Simulation summary

GGA-PBEsol gives CdNaAgSiS4 (space group I-4, #82) a volume of the conventional unit cell (Z = 2) of 361.4 Å³ and a volume per atom of 22.59 Å³.
r²SCAN predicts that AuPd2V (space group Fmmm, #69) has a conventional cell volume (Z = 4) of 244.3 Å³.
PW91 predicts that Sn2CuAu (space group R-3, #148) has a volume of the conventional unit cell (hexagonal axes) of 790.4 Å³, a number of formula units Z of 9 and a volume per atom of 21.96 Å³.
MACE-MPA-0 (machine-learned potential) gives CdNaKS2 (space group P2/c, #13) a volume of the unit cell (Z = 2) of 343.3 Å³ and a volume per atom of 34.33 Å³.
r²SCAN predicts that ZrLa2CaO6 (space group P2_1/c, #14) has a conventional cell volume (20 atoms) of 292.0 Å³.
r²SCAN gives LaRh2In3 (space group P6/mmm) a unit cell volume (Z = 1) of 129.9 Å³.
r²SCAN predicts that Zr3NbN (space group Pm-3m) (remark: doubtful: two programs disagree under PBEsol) has a volume of the conventional unit cell (Z = 1) of 91.14 Å³ and a volume per atom of 18.23 Å³.
r2SCAN+rVV10 predicts that yttrium oxytelluride (Y2O2Te) (space group P-3m1, #164) has a volume of the conventional unit cell of 94.35 Å³ and a number of atoms in the cell of 5.
GGA-PBE gives ordered Hf0.5Ti0.5N (space group P-3m1, #164) a unit cell volume (4 atoms) of 44.38 Å³.
vdW-DF3-opt2 gives MoSTe (space group P-6m2, #187) a cell volume V (6 atoms) of 127.9 Å³.
GGA-PBEsol gives PtTiSi2 (space group Pmmm, #47) a unit cell volume (4 atoms) of 55.69 Å³ and a volume per atom of 13.92 Å³.
r2SCAN+U gives CeNa5O4 (space group C2/m, #12) a cell volume (20 atoms) of 341.0 Å³.
r²SCAN gives iron arsenide sulfide (FeAsS) (space group Pmn2_1, #31) a unit cell volume of 88.08 Å³ and a number of atoms in the cell of 6.
r2SCAN+rVV10 predicts that SrIn2As2 (space group P21/m) has a unit cell volume of 553.4 Å³ and a number of atoms in the cell of 20.
r²SCAN predicts that Be5Ni4Mo (space group P4/mmm, #123) has a cell volume V of 93.40 Å³ and a number of atoms in the cell of 10.
r²SCAN gives A15 Cr3Ge a unit-cell volume of 102.2 Å³ and a number of formula units Z of 2.
MACE-MPA-0 (machine-learned potential) gives ordered Ga0.25Al0.75Se (space group I-42m, #121) a unit cell volume of 381.2 Å³ and a number of atoms in the cell of 16.
GGA-PBE gives Mn2BaO3 (space group Immm, #71) a volume of the unit cell (Z = 2) of 168.8 Å³.
GGA-PBE gives WVN2 (space group P-3m1, #164) a conventional cell volume of 37.90 Å³ and a number of atoms in the cell of 4.
PET-OMAD-S (machine-learned potential) gives SnGe2 (space group Pnnm) (remark: doubtful: it relaxed to a cell whose proportions differ from the given one's by over 8%) a volume of the conventional unit cell (6 atoms) of 138.5 Å³ and a volume per atom of 23.08 Å³.
r²SCAN gives sodium tetrachloroberyllate (Na2BeCl4) (space group Pc, #7) a unit cell volume (14 atoms) of 325.4 Å³.
r2SCAN+rVV10 gives AsTe2 (space group C2, #5) a unit cell volume of 757.0 Å³, a number of formula units Z of 8 and a volume per atom of 31.54 Å³.
GGA-PBEsol predicts that Ta2ZrC3 (space group C2/m, #12) has a conventional cell volume (Z = 4) of 275.1 Å³ and a volume per atom of 11.46 Å³.
PET-OMat-S (machine-learned potential) predicts that MnSrCs2Br6 (space group P-3m1, #164) has a cell volume V of 410.6 Å³ and a number of formula units Z of 1.
PET-OMat-S (machine-learned potential) predicts that Ni3Sn (space group I4/mmm, #139) has a volume of the unit cell (Z = 4) of 206.9 Å³.
SevenNet-0 (machine-learned potential) predicts that InScO3 (space group R32, #155) has a cell volume V (hexagonal axes, Z = 6) of 380.0 Å³.
GGA-PBE predicts that NiGdSb (space group F-43m, #216) has a unit cell volume (Z = 4) of 263.3 Å³ and a volume per atom of 21.94 Å³.
HSE gives FeAu4Cu3 (space group Pmmm) (remark: doubtful: it relaxed to a cell whose proportions differ from the given one's by over 8%) a cell volume of 120.8 Å³ and a number of formula units Z of 1.
PET-OMAD-S (machine-learned potential) gives SrLi4P2 (space group R-3m, #166) a unit cell volume (hexagonal axes) of 363.2 Å³ and a number of atoms in the cell of 21.
PET-OMat-S (machine-learned potential) predicts that Co2Mo2W (space group I4mm, #107) has a volume of the conventional unit cell (Z = 2) of 137.7 Å³.
r2SCAN+U gives OsFeO4 (space group I4_1md, #109) a volume of the conventional unit cell (Z = 4) of 255.6 Å³.
r²SCAN predicts that CuGaCl4 (space group I-4) has a cell volume of 302.3 Å³ and a number of formula units Z of 2.